First-principles data

formula	symmetry	functional	remark	ΔHf [eV per atom]
IrAsO4	I41md	r²SCAN	-	-0.99
HoAgTe2	P-421m	r²SCAN+rVV10	-	-1.07
Sr2MnSi2O7	P-421m	r²SCAN+U	-	-3.14
Rb2CuVS4	Fddd	GGA-PBE	-	-1.05
CaNi2Sn	Pmma	r²SCAN	-	-0.33
Y6CN2S2	C2/m	r²SCAN	-	-1.62
TaMoCo4Zn2	P4/mmm	r²SCAN	-	-0.09
BaAu2NbS4	Cm	r²SCAN	-	-1.10
Bi4Sb2Se3	P-3m1	MACE-MPA-0+D3(BJ) (machine-learned potential)	-	-0.20
MgCd3OTe3	Pm	r²SCAN	-	-0.74
Eu2CuTe4	P-4m2	r²SCAN+rVV10	-	-1.18
Fr2RbH3	I4/mmm	r²SCAN	-	-0.21
Mg4RhPt6As6	Im-3m	r²SCAN	-	-0.56
SnSiS2Te2	P21	LDA	doubtful: it includes the strain energy of another functional's geometry	-0.25
SrPdZrTe3	P21/m	r²SCAN+rVV10	-	-1.24
PtO(SeO4)	P-1	r²SCAN+rVV10	-	-0.51
ZrSnSe4	Cmc21	MS-PBEl	doubtful: it includes the strain energy of another functional's geometry	-0.83
Ca2GdBiO6	R3	r²SCAN	-	-2.62
TaCrFe4	P-3m1	r²SCAN	-	0.08
BaCoNiP2	I-4m2	r²SCAN	-	-0.87
K3Ac(PO4)2	P21/m	r²SCAN	-	-2.83
MoRu2Co	P4/mmm	r²SCAN	-	0.07
RbSb2Te4	P-1	r²SCAN+rVV10	-	-0.40
Sb2SiS5	P21212	r²SCAN+rVV10	-	-0.45
Si3GeO8	I-42m	rev-vdW-DF2	-	-2.43
SnSi5C6	C222	r²SCAN+rVV10	doubtful: it includes the strain energy of another functional's geometry	-0.13
Pa3IBr7	P3m1	r²SCAN+rVV10	-	-1.45
NbSiC2	P3m1	GGA-PBEsol	-	0.10
KLiU2S4	Cmcm	r²SCAN	-	-1.79
Ti2SSeTe2	R3m	LDA	-	-0.92
LaRhH6	R-3m	vdW-DF3-opt1	-	-0.53
Cs2TlAgCl6	Fm-3m	r²SCAN+rVV10	-	-1.55